InNbO$_4$ (indium orthoniobate) in Pnc2, No. 30
functional: r2SCAN
Fröhlich coupling constant α for holes: 3.29
binding energy of the hole polaron: 258 meV
hole polaron effective mass: 5.4 m_0
⟨ħω_LO⟩: 75 meV

Dy$_2$O$_2$Te (dysprosium oxide telluride) in I4/mmm, No. 139
functional: r2SCAN
Fröhlich coupling constant α for holes: 2.07
binding energy of the hole polaron: 69 meV
hole polaron effective mass: 0.87 m_0
⟨ħω_LO⟩: 32 meV

ordered Ga$_{0.2}$Al$_{0.8}$Sb in Imm2, No. 44
functional: r2SCAN+rVV10 and r2SCAN
Fröhlich coupling constant α for holes: 0.119
binding energy of the hole polaron: 4.4 meV
⟨ħω_LO⟩: 37 meV

ordered SrTe$_{0.5}$Se$_{0.25}$S$_{0.25}$ in P2/m, No. 10
functional: r2SCAN+rVV10 and r2SCAN
Fröhlich coupling constant α for holes: 1.89
binding energy of the hole polaron: 49 meV
hole polaron effective mass: 0.85 m_0
⟨ħω_LO⟩: 25 meV